DFT results

At the r2SCAN+rVV10 with HSE06 band edges level, the magnesium vacancy (VMg) in BaMg₂P₂ (P3̄m1, no. 164) (at the allowed chemical potentials that minimize its formation energy) shows a formation energy with Fermi level in mid gap of 2.23 eV. At the r2SCAN with HSE06 band edges level, hydrogen in an interstitial position (Hᵢ) in Ca₄Ta₂O₉ (P2₁/c, no. 14) (at the allowed chemical potentials that minimize its formation energy) shows a formation energy with Fermi level in mid gap of 0.73 eV. At the r2SCAN+rVV10 with HSE06 band edges level, lithium at the cadmium position (LiCd) in ordered CdSe₀.₅S₀.₅ (P4̄m2, no. 115) (at the allowed chemical potentials that minimize its formation energy) shows a formation energy with Fermi level in mid gap of 0.46 eV. According to r2SCAN+rVV10 with HSE06 band edges, oxygen at the bismuth position (OBi) in Ba₂ZnBi₂ (Ibam, no. 72) (at the allowed chemical potentials that minimize its formation energy) has a formation energy with Fermi level in mid gap of 2.13 eV. At the r2SCAN+rVV10 with HSE06 band edges level, the selenium vacancy (VSe) in Ag₂SnSe₃ (Imm2, no. 44) (4d site at (0, 0.17, 0.25), at the chemical potential limit giving the lowest defect formation energy) (remark: further charges may be stable) shows a formation energy with Fermi level in mid gap of 1.19 eV. At the r2SCAN with HSE06 band edges level, antisite phosphorus on the indium sublattice (PIn) in Ca₃InP₃ (Pnma, no. 62) (at the allowed chemical potentials that minimize its formation energy) (remark: further charges may be stable) shows a formation energy with Fermi level in mid gap of 1.91 eV. According to r2SCAN+rVV10 with HSE06 band edges, the bismuth vacancy (VBi) in ordered Bi₂Se₁.₅S₁.₅ (Pmc2₁, no. 26) (2a site (0, 0.09, 0), most favorable growth conditions for the defect) has a formation energy with Fermi level in mid gap of 1.08 eV. At the r2SCAN+rVV10 with HSE06 band edges level, In on Mg's site in AgMg2InSe4 (Cm) (site 2a at 0.23 0 0.58, in the growth that favours it most) shows a formation energy with Fermi level in mid gap of 0.02 eV. According to r2SCAN+rVV10 with HSE06 band edges, the hafnium vacancy (VHf) in hafnium trisulphide (HfS₃) (P2₁/m, no. 11) (at the allowed chemical potentials that minimize its formation energy) has a formation energy with Fermi level in mid gap of 2.90 eV. According to r2SCAN with HSE06 band edges, zirconium at the erbium position (ZrEr) in NaErS₂ (R3̄m, no. 166) (at the allowed chemical potentials that minimize its formation energy) (remark: further charges may be stable) has a formation energy with Fermi level in mid gap of -0.54 eV. At the r2SCAN+rVV10 with HSE06 band edges level, lithium at the mercury position (LiHg) in HgGa₄As₄Se (R3m, no. 160) (at the allowed chemical potentials that minimize its formation energy) shows a formation energy with Fermi level in mid gap of 0.42 eV. At the r2SCAN with HSE06 band edges level, a sulfur interstitial (Sᵢ) in AgCuIn₂S₄ (I4̄2m, no. 121) (at the allowed chemical potentials that minimize its formation energy) (remark: further charges may be stable) shows a formation energy with Fermi level in mid gap of 1.73 eV. According to r2SCAN with HSE06 band edges, the magnesium vacancy (VMg) in chalcopyrite magnesium silicon arsenide (I4̄2d, no. 122) (at the allowed chemical potentials that minimize its formation energy) has a formation energy with Fermi level in mid gap of 1.68 eV. According to r2SCAN with HSE06 band edges, interstitial Pd in beta-Si3N4 (P63/m) (in the growth that favours it most) has a formation energy with Fermi level in mid gap of 3.45 eV. At the r2SCAN with HSE06 band edges level, the oxygen vacancy (VO) in titanium pyroarsenate (TiAs₂O₇) (C2/c, no. 15) (Wyckoff site 8f, x = 0.24, y = 0.01, z = 0.92, optimal growth conditions for forming this defect) (remark: further charges may be stable) shows a formation energy with Fermi level in mid gap of 0.52 eV. According to r2SCAN+rVV10 with HSE06 band edges, Hg on S's site in Rb2Hg3S4 (Ibam) (in the growth that favours it most) (remark: further charges may be stable) has a formation energy with Fermi level in mid gap of 1.11 eV.